{"formula": "VAgCl3", "sg": "P63/mmc", "xc": "r²SCAN+U+rVV10", "conventional cell volume (Z = 2) [Å³]": 219.6}
{"formula": "PbFI", "sg": "P4/nmm", "xc": "PBEsol", "unit cell volume [Å³]": 156.9, "number of formula units Z": 2, "volume per atom [Å³]": 26.14}
{"formula": "Hg2SnSiAs4", "sg": "I-4", "xc": "r²SCANh", "cell volume [Å³]": 415.8, "number of formula units Z": 2}
{"formula": "Co2Nb2TiHfSi4", "sg": "Cm", "xc": "PET-OMat-S (machine-learned potential)", "unit cell volume (20 atoms) [Å³]": 290.2}
{"formula": "Ag2Pd5Zr", "sg": "I4/mmm", "xc": "MACE-MPA-0 (machine-learned potential)", "cell volume (16 atoms) [Å³]": 265.9}
{"formula": "Zr2PdNaF11", "sg": "C2/m", "xc": "r²SCAN", "volume of the conventional unit cell (30 atoms) [Å³]": 449.7}
{"formula": "AlScN2", "sg": "C2/m", "xc": "LDA", "unit-cell volume (24 atoms) [Å³]": 230.0}
{"formula": "Hf8Co3Cu", "sg": "C222", "xc": "r²SCAN", "unit cell volume [Å³]": 434.2, "number of atoms in the cell": 24}
{"formula": "Cu2CaSiS4", "sg": "I-42m", "xc": "HSEsol", "cell volume V (Z = 2) [Å³]": 308.3, "volume per atom [Å³]": 19.27}
{"formula": "TaAu2", "sg": "I4/mmm", "xc": "r²SCAN", "volume of the conventional unit cell (Z = 2) [Å³]": 103.7}
{"formula": "AgBaP", "sg": "P63/mmc", "xc": "HSE06", "conventional cell volume (Z = 2) [Å³]": 157.0, "volume per atom [Å³]": 26.17}
{"formula": "FeNb2", "sg": "I4/mmm", "xc": "PBEsol", "volume of the unit cell [Å³]": 91.27, "number of formula units Z": 2}
{"formula": "Al2CrS4", "sg": "P42/mcm", "xc": "r²SCAN+rVV10", "unit cell volume [Å³]": 305.9, "number of atoms in the cell": 14}
{"formula": "Be3SiPS2Cl3", "sg": "C222", "xc": "r²SCAN+rVV10", "unit cell volume [Å³]": 727.6, "number of formula units Z": 4}
{"formula": "SrYScO4", "sg": "Pnma", "xc": "r²SCAN+rVV10", "unit cell volume [Å³]": 372.7, "number of formula units Z": 4}
{"formula": "WN", "sg": "P63mc", "xc": "PET-OMat-S (machine-learned potential)", "volume of the conventional unit cell [Å³]": 47.79, "number of formula units Z": 2}